Simulation summary

| formula | space group | system | method | remark | absolute Seebeck coefficient S(T = 600 K) at doping level N = 1e+18 cm⁻³ [μV/K] | absolute Seebeck coefficient S(T = 600 K) at doping level N = 1e+19 cm⁻³ [μV/K] | absolute Seebeck coefficient S(T = 600 K) at doping level N = 1e+20 cm⁻³ [μV/K] | absolute Seebeck coefficient S(T = 600 K) at doping level N = 1e+21 cm⁻³ [μV/K] |
|---|---|---|---|---|---|---|---|---|
| β-ZrMo2O8 | - | hole carriers | HSE06+SOC | - | 797 | 599 | 401 | 209 |
| BaCa2Sb2 | P-3m1, trigonal | hole carriers | r²SCAN+SOC | The undoped crystal's own electrons and holes change the coefficient by 10 μV/K or more up to 10¹⁸ per cm³ at 900 K, and the second set's often at heavier doping and lower temperature too. Those values hang on the gap, and on giving electrons and holes the same relaxation time. r2SCAN usually makes a gap too narrow. HSE06 gives these bands a gap of 1.62 eV | 661 | 464 | 278 | 135 |